| Crystal | Symmetry | Method | Remark | Heat of formation [eV atom⁻¹] |
|---|---|---|---|---|
| LaPd₂Bi₂ | #11 | r2SCAN+rVV10 | - | -0.7 |
| WReTe₄ | #35 | rev-vdW-DF2 | - | 0.1 |
| AlIrCl₆ | #5 | r2SCAN+rVV10 | - | -1.3 |
| BeCd₆SeTe₆ | #160 | TM | doubtful: it includes the strain energy of another functional's geometry | -0.3 |
| SrAg₂Al₃ | #191 | HSE06 | - | -0.3 |
| Y₂CS | #194 | mBEEF | - | -1.5 |
| HfFe2Si2 | I4/mmm | r2SCAN | - | -0.5 |
| ZrAg₅O₃ | #157 | RPA@r2SCAN | - | -0.8 |
| La6Ni6P17 | I-43m | r2SCAN | - | -1.0 |
| Mg₄Ga₃ | #176 | r2SCAN | - | -0.1 |
| KNaCoBr₄ | #11 | r2SCAN+U+rVV10 | - | -1.3 |
| InSnSb₂ | #166 | RPA@r2SCAN | - | 0.0 |
| ZnSi | #62 | vdW-DF-cx | - | 0.2 |
| NbCuSi | Pnma | r2SCAN | - | -0.5 |
| K₂LiSbI₆ | #146 | r2SCAN+rVV10 | - | -1.1 |
| RbTl2NbO4 | Pmn21 | r2SCAN+rVV10 | - | -1.9 |